{"compound": "Ni8As2P", "space_group": "Immm", "method": "r2SCAN", "intraband plasma frequency [eV]": 2.81, "root mean square (RMS) electron velocity on the Fermi surface [×10⁵ m/s]": 2.36, "bulk resistivity × electron mean free path [×10⁻¹⁶ Ω m²]": 16.6, "lowest free-carrier plasma energy [eV]": 2.30, "largest principal plasma frequency [eV]": 3.08, "product of bulk resistivity and mean free path (ρ_0λ) along the optimal axis [×10⁻¹⁶ Ω m²]": 14.4}
{"compound": "Rh5Co", "space_group": "P-3m1", "system": "(0001)-plane biaxial strain: +0.5%", "method": "MACE-MPA-0 (machine-learned potential)", "volume per atom [Å^3/atom]": 13.9}